{"formula": "Na3GdF6", "sg": "R-3", "xc": "r2SCAN+rVV10", "density [g/cm³]": 3.72, "energy above competing phases [meV/atom]": 107, "cohesive energy [eV/atom]": 4.79}
{"formula": "OSc2", "sg": "I41/amd", "xc": "DFT-r2SCAN", "density [g/cm³]": 3.77, "states at Fermi level [per eV per atom]": 0.51}
{"formula": "AlCl6Cs2Na", "sg": "Fm-3m", "case": "-3% (001) biaxial strain", "xc": "DFT-PBEsol", "density [g/cm³]": 3.437, "mean distance to the nearest neighbour [Å]": 2.590, "shortest distance from Cl to its first shell of neighbours [Å]": 2.303, "longest distance from Cl to its first shell of neighbours [Å]": 2.356, "strain normal to the (001) plane [%]": 2.040}
{"formula": "Cs2AlCl5", "sg": "C2/m", "xc": "r2SCAN+rVV10", "density [g/cm³]": 3.12, "energy above competing phases [meV/atom]": 104, "cohesive energy [eV/atom]": 3.57}
{"formula": "AgBa2InTe4", "sg": "I-42m", "xc": "DFT-r2SCAN", "density [g/cm³]": 6.19, "energy above competing phases [meV/atom]": 60, "cohesive energy [eV/atom]": 3.50}
{"formula": "LaLuS3", "sg": "Pnma", "xc": "DFT-r2SCAN", "density [g/cm³]": 5.59, "energy above competing phases [meV/atom]": -7, "cohesive energy [eV/atom]": 5.87}
{"formula": "CsHgScTe3", "sg": "Cmcm", "xc": "DFT-r2SCAN", "density [g/cm³]": 5.84, "energy above competing phases [meV/atom]": 11, "cohesive energy [eV/atom]": 3.05}
{"formula": "beta-sodium azide", "xc": "DFT-r2SCAN", "density [g/cm³]": 1.88, "energy above competing phases [meV/atom]": -18, "cohesive energy [eV/atom]": 3.99, "experimental value": "density = 1.846 g/cm³ (F5_1, trigonal)"}
{"formula": "La12Pd2Ag5", "sg": "Immm", "case": "no spin", "xc": "DFT-r2SCAN", "density [g/cm³]": 6.83, "cohesive energy [eV/atom]": 3.93, "states at Fermi level [per eV per atom]": 0.995}
{"formula": "InSc2Zr6", "sg": "P-6m2", "xc": "DFT-r2SCAN", "density [g/cm³]": 6.00, "energy above competing phases [meV/atom]": 81, "cohesive energy [eV/atom]": 5.03, "states at Fermi level [per eV per atom]": 0.93}
{"formula": "thallous oxide", "sg": "P-3m1", "xc": "r2SCAN+rVV10", "density [g/cm³]": 10.32, "energy above competing phases [meV/atom]": -82, "cohesive energy [eV/atom]": 3.20, "experimental value": "Tl2O (R-3m): cohesive energy = 2.69 eV per atom (heats of formation); Tl2O (rhombohedral, R-3m): density = 10.36 g/cm³"}
{"formula": "NiSSn", "sg": "P213", "xc": "DFT-PBE", "density [g/cm³]": 6.69, "energy above competing phases [meV/atom]": 9, "cohesive energy [eV/atom]": 4.05, "states at Fermi level [per eV per atom]": 0.22}